Formula	Symmetry	Case	Functional	Remark	Result
Mg2PtAu4	I4/mmm	-	r²SCAN	-	absorptive part ε_2 of the interband dielectric function averaged from 800 to 2500 nm 46
ZnSi0.125Sn0.875P2	I-42d	random substitutional alloy	r²SCAN	-	energy of mixing 7.3 meV per atom; regular-solution coefficient of the mixing energy 0.268 eV per shared site; density ρ 4.40 g cm⁻³; volume expansion relative to Vegard's rule 0.0 %
Fe3MnZr2	R-3m	-	r²SCAN	-	free-carrier plasma energy without interband screening 3.12 eV; smallest eigenvalue of the unscreened plasma frequency tensor 2.98 eV; energy of the lowest plasmon mode 9.37 eV; plasmonic FOM (−Re ε/Im ε) at 633 nm 0.02; solar absorptance of an opaque sample 41 %; daylight transmission at 10 nm thickness 16 %
Ba4LaCrTi4O15	Cmmm	-	r2SCAN+U	-	average Bader charge of Ba 1.57 e; average Bader charge of La 2.18 e; average Bader charge of Cr 1.88 e; average Bader charge of Ti 2.36 e; average Bader charge of O -1.32 e
Ir3Ba on amorphous ZrO2	-	-	r2SCAN with HSE06 band edges	a learned potential made the glass; doubtful	hole injection barrier 4.286 eV
ordered In0.5Al0.5Sb	P-4m2	at 3 GPa	M06-SX	-	theoretical bandgap 1.5 eV
TaLi7O6	P1	-	r²SCAN	-	ΔH_f -2.4 eV/atom
MgEuH4	Cmc21	Mössbauer signal from 151Eu nuclei	r²SCAN	-	Eu Mössbauer isomer shift with respect to EuF3 -11.8 mm/s; eQV_zz(Eu) 15.77 mm/s; EFG V_zz (Eu) 12.5 ×10²¹ V/m²; EFG asymmetry parameter η at the Eu site 0.32
Zn5Mg2O7	Imm2	Imm2 order with 48% unlike pairs	HSE	-	V/N 12 Å3/atom
Te2Se	R3m	-1.2% biaxial strain in the (0001) plane	rev-vdW-DF2	-	ΔE vs. the undeformed cell 2.015 meV per atom; average of the two in-plane principal stresses (tension taken as positive) -0.868 GPa
Os2Ba6ON6	R-3	-	r²SCAN	-	V/N 22 Å3/atom
As2Se2S	C2/m	-	r2SCAN+rVV10	-	C44 36.5 GPa; C55 16.0 GPa; C66 14.1 GPa; C15 0.7 GPa; C25 4.8 GPa; C35 -5.2 GPa
TaCo5Zn4	P4/mmm	-	GGA-PBEsol	-	frequency of the lowest Γ-point optical mode (negative values denote imaginary frequencies) 73.43 cm^-1
Ca2Mg3ZnIn	P-1	-	HSE	-	density of states within about 0.4 eV of the Fermi energy 0.424 states/eV per atom; mixing enthalpy with respect to C2/m Ca2Mg3Zn2 and C2/m Ca2Mg3In2 1.601 meV per atom
BiAgSeS	P63mc	-	r2SCAN shifted to the HSE06 gap + SOC	-	refractive index n (λ → ∞) 3.82; ion-clamped dielectric constant 14.6; optical constant n at 589 nm 4.05; birefringence Δn at long wavelengths 0.500; Δn(589 nm) 0.004; photon energy at which the direct absorption coefficient reaches 1 μm⁻¹ 1.11 eV
OCl2	I41/amd	at 1 GPa	HSE06+D3	doubtful	hole conductivity effective mass (directional harmonic mean) 3.229 mₑ
InCo2Zr2	P4/mbm	(110) face, outermost layer Zr, subsurface Co	r²SCAN	-	work function φ 3.3 eV
ordered AgAlS0.5TeSe0.5	C2	-	TASK	-	effective mass of electrons 0.24 mₑ
YKGeS4	P21	P-for-S substitution (P_S) (site 3 of 4), 1 in 16	GGA-PBEsol	-	net spin magnetisation per cell 1 μ_B; maximum atom-resolved spin moment 0.309 μ_B
Y2Mg3Ag	Pmm2	-	r²SCAN	-	magnetization 0.035 T; spin polarization ratio at the Fermi level 15 %
Cr4InCuS8	F-43m	-	r²SCAN	-	EFG V_zz (Cu) 0.37 ×10²¹ V/m²; EFG asymmetry parameter η at the Cu site 0.00; magnitude of C_Q(Cu) 1.97 MHz; highest nuclear quadrupole resonance frequency of copper 0.983 MHz; EFG V_zz (In) 0.44 ×10²¹ V/m²; EFG asymmetry parameter η at the In site 0.00
NiSbSe	P213	-	r²SCAN	-	magnitude of C_Q(Sb) 395 MHz; highest nuclear quadrupole resonance frequency of antimony 118 MHz; EFG V_zz (Se) 6.73 ×10²¹ V/m²; EFG asymmetry parameter η at the Se site 0.00
Ti3HfCN3	Pm-3m	-	r²SCAN	-	CIELAB lightness L* 67; a* 16; CIELAB yellow-blue coordinate b* 19; CIE 1976 a,b chroma 25
Ga2Zn4Hf3	C2/m	-	r²SCAN	-	number of electrons in occupied 5d states per Hf atom 3.5; band center ε_5d − E_F of occupied Hf states -2.24 eV; number of electrons in occupied 3d states per Zn atom 9.9; band center ε_3d − E_F of occupied Zn states -7.60 eV; number of electrons in occupied 4s states per Ga atom 1.2; band center ε_4s − E_F of occupied Ga states -7.33 eV
Al3Co	C2/m	(111) face, no spin	r²SCAN	-	work function φ 4.2 eV
TaF3Cl	Pm-3m	on the lattice of VF3Cl	GGA-PBEsol	-	theoretical bandgap 0.0 eV
CoYC2	Amm2	-	r²SCAN	-	plasma energy ħω_p 2.1 eV; r.m.s. band velocity at the Fermi level 0.25 ×10⁶ m/s; logarithmic moment ω_ln of the Eliashberg function 34 meV; Allen–Dynes root-mean-square phonon frequency ω_2 46 meV; λ⟨(ħω)²⟩ 550 meV²; energy below which phonons contribute 50% of the EPC constant λ 31 meV
InCuNiHf	F-43m	(111) face, outermost layer half a layer of In, subsurface Cu	r²SCAN	-	work function φ 4.6 eV
MoCrSr4O8	C2/m	-	r2SCAN+U	-	theoretical bandgap 1.3 eV
In4Pt4La3	Immm	-	r²SCAN	-	D(E_F) with spin-orbit interaction 0.49 per eV per atom
C16H28N2O2Hg	C2	-	vdW-DF3-opt2	-	hole conductivity effective mass (directional harmonic mean) 4.928 mₑ
Co0.267Fe0.733Ti2S4	C2/m	random substitutional alloy	r²SCAN	One of its two starts of the spins gave no result, and may have been far lower, so its energies are only upper limits	energy of mixing 0.9 meV per atom; regular-solution coefficient of the mixing energy 0.031 eV per shared site; net spin magnetization 0.27 μB per atom; density ρ 3.97 g cm⁻³; volume expansion relative to Vegard's rule 0.1 %